formula & functional & remark & result & lab value \\
\hline
MgAl$_{2}$O$_{4}$ (110)/AlGaAs$_{2}$ (100) [zincblende (110)] interface, coincidence cell 2 & r2SCAN+rVV10 with HSE06 band edges & - & valence band offset (MgAl$_{2}$O$_{4}$ relative to AlGaAs$_{2}$) -4.12 eV; conduction band offset (MgAl$_{2}$O$_{4}$ relative to AlGaAs$_{2}$) 1.40 eV & - \\
In$_{5}$Cl$_{9}$ (01$\bar{1}$2)/Sm$_{2}$O$_{2}$S (01$\bar{1}$1) interface & r2SCAN+rVV10 with HSE06 band edges & 4f levels left out & valence band offset (In$_{5}$Cl$_{9}$ relative to Sm$_{2}$O$_{2}$S) -1.07 eV; conduction band offset (In$_{5}$Cl$_{9}$ relative to Sm$_{2}$O$_{2}$S) -1.32 eV & - \\
KLuS$_{2}$ (0001)/rhombohedral InSe (0001) interface & r2SCAN+rVV10 with HSE06 band edges & - & valence band offset (KLuS$_{2}$ relative to InSe) 1.33 eV; conduction band offset (KLuS$_{2}$ relative to InSe) 3.49 eV & - \\
AlAs (110)/GaAs (110) interface & r2SCAN+rVV10 & - & valence band offset (AlAs relative to GaAs) -0.56 eV & the interface of AlAs with GaAs: valence band offset = 0.4 eV (GaAs's edge is the higher, XPS) \\